DFT results

## Na4MgTeO6 (C2)
DFT-HSE06 results
computed direct gap Eg^dir: 4.80 eV
computed E_gap with SO coupling: 4.60 eV
computed minimum vertical band gap in the presence of SOC: 4.79 eV

## TlSb3S5 (P21/c)
r2SCAN+rVV10 results
E_hull: 0.0 meV atom⁻¹
E_coh per atom: 3.27 eV/atom
density: 5.22 g/cm3
formation energy E_f calculated with spin–orbit coupling (SOC): -0.341 eV/atom

## orthorhombic C1 N4 Si2 (Aea2, #41), C 1s core level
DFT-HSE06 results
binding energy relative to the valence band maximum: 284.97 eV

## Ga2S3 (Imm2), at 300 K
DFT-r2SCAN results
a-axis κph within one 100 nm crystallite: 13 W/(m·K)
grain-interior phonon thermal conductivity parallel to b at 100 nm grain size: 5.1 W/(m·K)
phonon thermal conductivity in the c direction inside one 100 nm grain: 4.4 W/(m·K)

## Al3B3As4Sb2 (P3m1), +0.75% biaxial strain in the (0001) plane
DFT-r2SCAN results
lowest ω_opt(Γ) (< 0 if imaginary): 44.12 cm⁻¹

## monoclinic F6 N1 Nb1 O2 (C2/m, #12), at 1 GPa
HSE06+D3 results
cell parameter along the b axis: 6.071 Å
density: 3.110 g/cm3
average nearest-neighbor distance: 1.661 Å

## triclinic Br1 Mo1 Se4 (P-1, #2)
r2SCAN+rVV10 results
effective mass of electrons at an angle of 6° to the normal of the ab plane: 0.35 m_0
me* at 14° from b: 1.1 m_0
me* (5° from [100]): 1.7 m_0

## trigonal Cd1 Cr1 F6 Tl1 (P312, #149)
PBEsol+DMFT results
largest paramagnetic-state d-shell local moment at long times: 2.934 μ_B
largest instantaneous d-shell magnetic moment: 3.018 μ_B